First-principles data

At the PET-OMat-S (machine-learned potential) level, ordered PbS₀.₂₅Se₀.₇₅ (#65) shows a cell volume of 468.4 Å³ and a number of atoms in the cell of 16.

At the LDA level, AgRhSe₂ (#166) shows a cell volume (hexagonal axes) of 222.0 Å³ and a number of formula units Z of 3.

According to MACE-MPA-0+D3(BJ) (machine-learned potential), ordered Cd₀.₅Zn₀.₅S (#160) has a cell volume (hexagonal axes, 12 atoms) of 267.0 Å³.

According to BLYP, Ag3Sn (Pm-3m) has a cell volume of 85.33 Å³ and a number of atoms in the cell of 4.